Computed values

SnSiGe2 (space group C2/m) by PET-MAD-S 1.6 (machine-learned potential) => cell volume 398.4 Å³, number of atoms in the cell 16, volume per atom 24.90 Å³
PdPt3 (space group I4/mmm) by AM05 => unit-cell volume 118.0 Å³, number of atoms in the cell 8
SnV3 (space group P4/mmm) by r2SCAN meta-GGA => volume of the unit cell 60.56 Å³, number of formula units Z 1
PtThGe (space group P6_3/mmc) by r2SCAN meta-GGA => conventional cell volume (12 atoms) 262.1 Å³, volume per atom 21.84 Å³
AlNbZrC (space group P-3m1) by MACE-MPA-0 (machine-learned potential) => volume of the unit cell (8 atoms) 127.4 Å³, volume per atom 15.93 Å³
Mg2InCuAl3Ge2 (space group Amm2) by r2SCAN meta-GGA => cell volume V (Z = 2) 321.6 Å³
SnMgLi2Se4 (space group P2/m) by r2SCAN+rVV10 => unit cell volume (Z = 1) 165.3 Å³
monoclinic HfO2 (space group P2_1/c) by r2SCANh => cell volume (12 atoms) 137.8 Å³
double perovskite CaBa2TeO6 by GGA-PBE => cell volume V (40 atoms) 611.6 Å³, volume per atom 15.29 Å³
Cd5S2Se3 (space group R-3m) by SevenNet-0 (machine-learned potential) => cell volume (hexagonal axes) 678.1 Å³, number of formula units Z 3, volume per atom 22.60 Å³
AgNi3Al4 (space group Cmmm) by r2SCAN-L => volume of the conventional unit cell 206.1 Å³, number of atoms in the cell 16
Al2In4ScYN8 (space group Fmm2) by GGA-PBE => cell volume V 770.3 Å³, number of formula units Z 4, volume per atom 12.04 Å³